Calculated properties

crystal; space group; theory; bulk modulus B_0 [GPa]
TaNb14Ge; P4/mmm, no. 123; r2SCAN meta-GGA; 174
(H5O2)(BF4); P21/c; r2SCAN+rVV10; 20
Ti2Rh9Cu; P4/mmm, no. 123; r2SCAN meta-GGA; 249
ordered Hf0.5Ti0.5C; Pmmn, no. 59; DFT (PBEsol); 254
Li3Sr2NbN4; Pnnm, no. 58; r2SCAN meta-GGA; 92
La6MgSi2; Immm; r2SCAN meta-GGA; 38
ICl3; P-1; r2SCAN+rVV10; 12
TaV3O8; C2, no. 5; r2SCAN+U; 219
Ni6InSi; P4/mmm; DFT-LDA; 222
Y2HfGeN2; P63/mmc, no. 194; r2SCAN meta-GGA; 147
MgBeSi2As4; I-4; DFT-LDA; 75
TaTi3P2; I4mm; HSE06 hybrid DFT; 190
Cu2GaBS4; I-4; PET-OMAD-S+D3(BJ) (machine-learned potential); 108
Sr2MgRh3Zn4; P-4m2, no. 115; r2SCAN meta-GGA; 78
SbSBr; Pnma, no. 62; r2SCAN+rVV10; 24
NaInS2; R-3m; r2SCAN meta-GGA; 53